{"formula": "Mg3Pd3Al", "sg": "R-3m", "xc": "r2SCAN", "quadrupole coupling size (Pd) [MHz]": 135, "highest NQR line (Pd) [MHz]": 40.3, "field gradient Vzz (Al) [×10²¹ V/m²]": 2.21, "field gradient's asymmetry (Al)": 0.00, "quadrupole coupling size (Al) [MHz]": 7.83, "highest NQR line (Al) [MHz]": 2.35}
{"formula": "ordered Cs0.5K0.5Se0.5S0.5", "sg": "P3m1", "xc": "r2SCAN+rVV10", "quadrupole coupling size (K) [MHz]": 1.26, "highest NQR line (K) [MHz]": 0.632, "field gradient Vzz (Se) [×10²¹ V/m²]": 64.1, "field gradient's asymmetry (Se)": 0.00, "field gradient Vzz (S) [×10²¹ V/m²]": 27.5, "field gradient's asymmetry (S)": 0.00}
{"formula": "Mg1 Ni3 Sn2", "sg": "P6/mmm", "xc": "r2SCAN", "quadrupole coupling size (Ni) [MHz]": 14.5, "highest NQR line (Ni) [MHz]": 7.34, "field gradient Vzz (Sn) [×10²¹ V/m²]": -21.9, "field gradient's asymmetry (Sn)": 0.00}
{"formula": "Ga1 Rh2 Y1", "sg": "P4/mmm", "xc": "r2SCAN", "quadrupole coupling size (Ga) [MHz]": 11.4, "highest NQR line (Ga) [MHz]": 5.72}
{"formula": "Cu1 Gd1 O8 W2", "sg": "P-1", "xc": "r2SCAN", "quadrupole coupling size (Cu) [MHz]": 38.3, "highest NQR line (Cu) [MHz]": 21.6}
{"formula": "Ca1 O3 Re1", "sg": "Imm2", "xc": "r2SCAN", "quadrupole coupling size (Re) [MHz]": 1352, "highest NQR line (Re) [MHz]": 363}
{"formula": "Ba4 Cu2 O9 Sc2", "sg": "Fmmm", "xc": "r2SCAN+U", "quadrupole coupling size (Cu) [MHz]": 39.6, "highest NQR line (Cu) [MHz]": 20.8, "field gradient Vzz (Sc) [×10²¹ V/m²]": 5.72, "field gradient's asymmetry (Sc)": 0.36, "quadrupole coupling size (Sc) [MHz]": 30.4, "highest NQR line (Sc) [MHz]": 6.44}
{"formula": "Mo2Co3Si", "sg": "P63/mmc", "xc": "r2SCAN", "quadrupole coupling size (Co) [MHz]": 39.4, "highest NQR line (Co) [MHz]": 8.43, "field gradient Vzz (Si) [×10²¹ V/m²]": -2.62, "field gradient's asymmetry (Si)": 0.16}
{"formula": "BaCaAu2In2", "sg": "P-3m1", "xc": "r2SCAN", "quadrupole coupling size (Ca) [MHz]": 1.11, "highest NQR line (Ca) [MHz]": 0.237, "field gradient Vzz (In) [×10²¹ V/m²]": 16.4, "field gradient's asymmetry (In)": 0.00, "quadrupole coupling size (In) [MHz]": 307, "highest NQR line (In) [MHz]": 51.2}
{"formula": "Cu1 Hf1 Zn1", "sg": "Immm", "xc": "r2SCAN", "quadrupole coupling size (Cu) [MHz]": 30.2, "highest NQR line (Cu) [MHz]": 15.1, "field gradient Vzz (Zn) [×10²¹ V/m²]": 7.74, "field gradient's asymmetry (Zn)": 0.10, "quadrupole coupling size (Zn) [MHz]": 22.8, "highest NQR line (Zn) [MHz]": 6.84}
{"formula": "K1 P2 Ru2", "sg": "I4/mmm", "xc": "r2SCAN", "quadrupole coupling size (Ru) [MHz]": 83.1, "highest NQR line (Ru) [MHz]": 24.9, "field gradient Vzz (P) [×10²¹ V/m²]": -1.08, "field gradient's asymmetry (P)": 0.00}
{"formula": "C17H10BrNO3", "sg": "P-1", "xc": "r2SCAN+rVV10", "quadrupole coupling size (Br) [MHz]": 556, "highest NQR line (Br) [MHz]": 279}
{"formula": "Bi2 Cs2 Ga2 O7", "sg": "P-3m1", "xc": "r2SCAN", "quadrupole coupling size (Bi) [MHz]": 516, "highest NQR line (Bi) [MHz]": 85.9, "field gradient Vzz (Ga) [×10²¹ V/m²]": -0.053, "field gradient's asymmetry (Ga)": 0.00, "quadrupole coupling size (Ga) [MHz]": 0.221, "highest NQR line (Ga) [MHz]": 0.110}
{"formula": "Au15 Ca2 Pd2", "sg": "R-3m", "xc": "r2SCAN", "quadrupole coupling size (Pd) [MHz]": 52.9, "highest NQR line (Pd) [MHz]": 15.9}
{"formula": "At2 Ca1 H1", "sg": "P-1", "xc": "r2SCAN+rVV10", "quadrupole coupling size (H) [MHz]": 0.223, "highest NQR line (H) [MHz]": 0.168}
{"formula": "O5 Sr1 Ti2", "sg": "Cmcm", "xc": "r2SCAN", "quadrupole coupling size (Ti) [MHz]": 10.5, "highest NQR line (Ti) [MHz]": 2.02}